First-principles data

Sr4N2S (Cmcm) / HSE06+SOC / undoped Seebeck coefficient at 900 K in the density-of-states scattering model -734 uV/K
diplatinum silicide (112) on a zinc silicon arsenide (101) substrate / r2SCAN+rVV10 / minimum interfacial distance 2.43 angstrom / interface dipole 0.63 eV
AgTlVF6 (F-43m) / PET-OMat-S (machine-learned potential) / longitudinal wave velocity of the polycrystalline aggregate 3.099 km/s / transverse acoustic velocity vT in polycrystalline form 1.288 km/s / Debye temperature (elastic) 164.8 K
Y3Au4Al2 (Amm2) / DFT (r2SCAN) / color coordinate L* 78 / CIELAB red-green coordinate a* 1 / CIELAB yellow-blue coordinate b* 1 / CIE 1976 a,b chroma 1
La8IrAg2 (C2/m) / DFT (r2SCAN) / net spin moment with SOC 0.62 μB per formula unit
C11b TaNi2 / DFT (r2SCAN) / imaginary dielectric function ε2 (interband only) at 3 eV 37 / imaginary dielectric function ε2 (interband only) at 5 eV 13
Hf3Ir7Si4 (C2/m) / DFT (r2SCAN) / hafnium 5d occupation number per atom 3.0 / occupied Hf 5d band centre relative to EF -3.34 eV / iridium 5d occupation number per atom 8.0 / occupied Ir 5d band centre relative to EF -3.72 eV / silicon 3p occupation number per atom 2.9 / occupied Si 3p band centre relative to EF -4.97 eV
Hg3Te2Cl2 (I213) / r2SCAN+rVV10 / elastic constant C11 37.8 GPa / elastic constant C12 18.4 GPa / elastic constant C44 8.3 GPa
Ba6CoSc2Ta3O18 (R-3m) / QSGW / lowest direct quasiparticle bandgap at the QSGW level 5.07 eV
Na2TlYCl6 (R-3) / r2SCAN+rVV10 / principal component of the electric field gradient at the sodium site 0.21 ×10²¹ V/m² / ηQ(Na) 0.00 / magnitude of e²qQ/h at the Na site 0.540 MHz / Na NQR frequency ν_NQR (highest line) 0.270 MHz / principal component of the electric field gradient at the thallium site 3.33 ×10²¹ V/m² / ηQ(Tl) 0.00
Rb2NaBaF6 (Fm-3m) / PET-MAD-S 1.6 (machine-learned potential) / formation energy -2.9 eV per atom
Ba3SnTeS4 (Cmcm), Sb_Sn center / DD-RSH-CAM (remark: further charges may be stable) / (+/−) CTL above the VBM 2.05 eV / (+/−) CTL below the CBM 1.32 eV